Computed values

At the BEEF-vdW level, MnB2 (P6/mmm) (remark: not the ground state) shows a net moment of 1.84 μB/formula unit.
At the PBE+U level, Ba4VRe2O12 (R-3m, no. 166) (remark: another spin order may be lower) shows a total magnetic moment of 3.00 μB/formula unit.
According to optPBE-vdW, Mn2IrCo2PdAl2 (Imma, no. 74) (remark: another spin order may be lower) has a total magnetic moment per formula unit of 9.03 Bohr magnetons.
At the HISS level, GdPd2Si2 (Fmmm, no. 69) (remark: another spin order may be lower) shows a total magnetization of 7.14 μB per formula unit.
At the r²SCAN level, ScGeO (P4/nmm, no. 129) shows a total magnetization of 0.00 μB per formula unit.
According to r²SCAN+U+rVV10, Cs3Mn2Cl9 (Cm) has a magnetic moment of 0.00 μB per formula unit.
According to r²SCAN, Y3CNF2 (R-3m, no. 166) has a magnetic moment per formula unit of 0.00 μB.
At the HSEsol level, HgCdTe2 (R3m, no. 160) shows a magnetic moment of 0.00 μB/formula unit.
At the r²SCAN+rVV10 level, CdS2 (Pbca, no. 61) shows a total spin moment of 0.00 μB/formula unit.
At the r²SCAN+U level, Ba3Fe4O9 (Cm, no. 8) shows a net magnetic moment of 0.00 μB per formula unit.
At the GGA-PBEsol level, PrRu2P2 (I4/mmm, no. 139) (remark: other calculations of this phase find no net moment) shows a total spin moment of 1.95 μB/formula unit.
At the r²SCAN+D4 level, AgCN (R3m, no. 160) shows a total magnetization of 0.00 μB per formula unit.
According to r²SCAN, SrFeO4 (I41/amd, no. 141) has a net moment of 0.00 μB/formula unit.
At the LDA+SOC level, Sc3CoNi2 (P4/mmm, no. 123) shows a magnetic moment of 0.14 μB/formula unit.
At the r²SCAN level, CaPd2Au4 (I4/mmm, no. 139) shows a magnetic moment of 0.00 μB per formula unit.
At the GGA-PBE level, ScCoSi (Pnma) shows a net moment of 0.00 μB/formula unit.
At the LDA level, BiTe (P-3m1) shows a net magnetic moment of 0.00 μB per formula unit.
According to r²SCAN, Fe3Co4Si (P4/mmm) has a total magnetization of 15.64 μB per formula unit.
At the r²SCAN level, VWN2Se2 (P4/mmm) (remark: another spin order may be lower) shows a magnetic moment of 1.65 μB/formula unit.
According to r²SCAN+U, Cu6RhF12 (R-3, no. 148) has a magnetic moment of 3.00 μB/formula unit.
According to GGA-PBE, Cs2Mn4S5 (C2/m, no. 12) has a total magnetic moment per formula unit of 0.00 μB.
At the vdW-DF level, La3FeAl2O9 (P4/mmm, no. 123) (remark: another spin order may be lower) shows a total spin moment per formula unit of 2.30 μB.
At the HSE level, Sr3HfFeRuO9 (P3m1, no. 156) (remark: another spin order may be lower) shows a total magnetic moment per formula unit of 4.00 Bohr magnetons.
At the LDA level, Ni3Ga2Sb (P6/mmm, no. 191) shows a total spin moment per formula unit of 0.00 μB.